First-principles data

Ca2Co3Zn6Al8 (R-3m) was studied in r2SCAN meta-GGA, where its density equals 4.97 g/cm³, its signed distance to the hull of all other phases (positive above) equals 75 meV atom⁻¹, its cohesive energy of the solid equals 3.24 eV atom⁻¹ and its DOS at E_F equals 0.45 per eV per atom. NaMnB2O5 (C2/c) was studied in r2SCAN+U, where its density equals 3.16 g/cm³ and its signed distance to the hull of all other phases (positive above) equals 11 meV atom⁻¹. Lu6Ni2Sn (Immm) was studied in r2SCAN meta-GGA, where its density equals 10.17 g/cm³, its cohesive energy of the solid equals 4.71 eV atom⁻¹ and its DOS at E_F equals 0.64 per eV per atom. Within r2SCAN+rVV10, LiNb2O4Br3 (Cmm2) is found to have a density of 4.49 g/cm³ and a cohesive energy of the solid of 5.32 eV atom⁻¹. PdZn2 (P6222) was studied in r2SCAN meta-GGA, where its density equals 9.36 g/cm³, its signed distance to the hull of all other phases (positive above) equals 26 meV atom⁻¹, its cohesive energy of the solid equals 2.77 eV atom⁻¹ and its DOS at E_F equals 0.31 per eV per atom. Within DFT (PBE), CrBe2 (P63/mmc) is found to have a density of 4.29 g/cm³, a signed distance to the hull of all other phases (positive above) of -120 meV atom⁻¹ and a cohesive energy of the solid of 4.09 eV atom⁻¹. In the lab, it shows a density of 4.34 g/cm³ (X-ray density). Within r2SCAN+U, CuCrF6 (R32) is found to have a density of 4.26 g/cm³ and a signed distance to the hull of all other phases (positive above) of 8 meV atom⁻¹. ScMoFeB2 (Cmmm) was studied in r2SCAN meta-GGA, where its density equals 6.47 g/cm³, its cohesive energy of the solid equals 5.78 eV atom⁻¹ and its DOS at E_F equals 0.418 per eV per atom. Within r2SCAN+rVV10, LiCu3S2 (Ibam) is found to have a density of 4.15 g/cm³ and a cohesive energy of the solid of 3.82 eV atom⁻¹. CsCr(SO4)2 (C2/m) was studied in r2SCAN+U, where its density equals 3.46 g/cm³. Within DFT (PBE), SnGe2S6 (Fdd2) is found to have a density of 2.70 g/cm³, a signed distance to the hull of all other phases (positive above) of 18 meV atom⁻¹ and a cohesive energy of the solid of 3.56 eV atom⁻¹. RbTlCl2 (P4/mmm) was studied in r2SCAN+rVV10, where its density equals 5.31 g/cm³, its signed distance to the hull of all other phases (positive above) equals 1 meV atom⁻¹ and its cohesive energy of the solid equals 3.20 eV atom⁻¹.